Formula; Functional; Remark; Result
Li(100) (Im-3m)/Ti3B4(001) (Immm), lattice match 2; r2SCAN+rVV10; -; "work of separation 1.53 J/m^2; minimum atom–atom distance between film and substrate 2.51 Å; CPD -0.779 eV"
Ge(110) (Fd-3m)/ZnAl2S4(110) (Fd-3m); r2SCAN+rVV10; -; "work of separation 0.88 J/m^2; minimum atom–atom distance between film and substrate 2.29 Å; potential step due to the interface dipole -0.53 eV"
Zr(10-10) (P6_3/mmc)/HfO2(001) (Pbca); r2SCAN+rVV10; this method failed a lab check: work of separation; work of separation 2.83 J/m^2
Ta(110) (Im-3m)/SrS2(001) (I4/mcm); r2SCAN+rVV10; this method failed a lab check: work of separation; work of separation 3.62 J/m^2
CoSi(110) (FeSi structure)/Al(111) interface; r2SCAN+rVV10; this method failed its lab check; "work of separation 2.35 J/m^2; work of adhesion (capped at twice the metal surface energy) 2.06 J/m^2; wetting angle 0 °"
F-43m CdTe(110) on I4/m Ba2CaWO6(112); r2SCAN+rVV10; -; "work of separation 0.696 J/m^2; minimum atom–atom distance between film and substrate 2.17 Å; potential step due to the interface dipole 0.943 eV"
Ba2NF(10-14) (R-3m)/Ce2N2Se(01-11) (P-3m1); r2SCAN+rVV10; -; "work of separation 0.94 J/m^2; minimum atom–atom distance between film and substrate 2.23 Å; potential step due to the interface dipole -2.26 eV"
Sn(101) (I4_1/amd)/Y3Ge5(010) (Fdd2); r2SCAN+rVV10; -; "work of separation 1.42 J/m^2; minimum atom–atom distance between film and substrate 2.76 Å; CPD 0.449 eV"
Bi2In4S9(100) (P2_1/m)/Si(110) (Fd-3m); r2SCAN+rVV10; -; "work of separation 0.956 J/m^2; minimum atom–atom distance between film and substrate 2.19 Å; potential step due to the interface dipole -0.0839 eV"
Cu(100) (Fm-3m)/CaZnF4(001) (I4_1/a); r2SCAN+rVV10; this method failed a lab check: work of separation; work of separation 0.580 J/m^2
Ag(001) on Al-ended Ti3AlC2(0001) (312 MAX structure); r2SCAN+rVV10; -; "work of separation 2.25 J/m^2; work of adhesion (capped at twice the metal surface energy) 2.25 J/m^2; wetting angle 42.5 °; equilibrium interface separation deq 2.01 Å"
bilayer NbTe2Br2; r2SCAN+rVV10; this method failed a lab check: work of separation; work of separation 0.242 J/m^2